Computed values

Au3Ba3Ge2In6Si (Fmm2) | PET-OMat-S (machine-learned potential) | atomic volume 26.5 Å³ per atom
ZnAlSbTe (R3m) | DFT-HSE06 | atomic volume 29.2 Å³ per atom
Se4WZn (C2/c) | rev-vdW-DF2 | atomic volume 25.3 Å³ per atom
As3Ga5InP3 (P3m1) | optB88-vdW | atomic volume 23.7 Å³ per atom
In2Al2N3P (Cm), +1.5% uniaxial strain along [001] | DFT-r2SCAN | atomic volume 15.2 Å³ per atom
AlLuO3 (P6_3/mmc) | DFT-r2SCAN | atomic volume 11.3 Å³ per atom
Cd5Se4Te (R3m), +1% biaxial strain in the (11-20) plane | Stillinger-Weber (force field) | atomic volume 29.2 Å³ per atom
RhSbTe (P2_13) | DFT-r2SCAN | atomic volume 22.4 Å³ per atom
AlInO8W2 (Cm) | PET-OMat-S (machine-learned potential) (remark: doubtful) | atomic volume 11.6 Å³ per atom
Al2SZr6 (P2_1/c) | DFT-r2SCAN | atomic volume 21.1 Å³ per atom
Ge2H4O2SSe (Pc), at p = 1 GPa | r2SCAN+D3(BJ)-ATM | atomic volume 13.7 Å³ per atom
B8Ta3Zn (P6/mmm) | r2SCAN-L | atomic volume 9.3 Å³ per atom
Y2Rh4Ga5 (Fmmm) | DFT-r2SCAN | atomic volume 17.8 Å³ per atom
F6HKRh (P1) | DFT-r2SCAN | atomic volume 13.6 Å³ per atom
As2In2Sr (P2/m) | r2SCAN+rVV10 | atomic volume 27.8 Å³ per atom
RuZn (R-3m) | DFT-r2SCAN | atomic volume 13.9 Å³ per atom
BBrO3Sr2 (P321) | vdW-DF3-opt2 | atomic volume 22.0 Å³ per atom
B2MoV (Amm2) | DFT-r2SCAN | atomic volume 9.7 Å³ per atom
BaCaTe2 (P4/mmm) | DFT-r2SCAN | atomic volume 38.9 Å³ per atom
AlBaSn3 (Cmcm) | DFT-r2SCAN | atomic volume 29.8 Å³ per atom
Au2RuTe3 (Pm) | r2SCAN+rVV10 | atomic volume 23.7 Å³ per atom
HgSc8ZnZr2 (I4/mmm) | DFT-r2SCAN | atomic volume 23.1 Å³ per atom
BaMg2P2O8 (P-3), -2% biaxial strain in the (0001) plane | SevenNet-0 (machine-learned potential) | atomic volume 15.5 Å³ per atom
Pd2Se3Sn (P-3m1) | DFT-r2SCAN | atomic volume 21.2 Å³ per atom
CoMo (R-3m) | WC (remark: not the ground state) | atomic volume 13.0 Å³ per atom
Au2NaP2Rb3 (Pm) | DFT-PBEsol | atomic volume 28.6 Å³ per atom
AlAu2Te3 (Cc) | r2SCAN+rVV10 | atomic volume 29.6 Å³ per atom
Co3FeNi4 (Immm), +1.6% equibiaxial strain in (100) | DFT-PBEsol | atomic volume 10.6 Å³ per atom
AlO8V2Y (I-4) | r2SCAN+D3(BJ)-ATM | atomic volume 10.5 Å³ per atom
Co2PtNi (P4/mmm) | PET-OMat-S (machine-learned potential) | atomic volume 12.2 Å³ per atom
KS3ScZn (Cmcm) | DFT-r2SCAN | atomic volume 22.6 Å³ per atom
Bi2O2S (Pnnm), at p = 12 GPa | mBEEF | atomic volume 15.9 Å³ per atom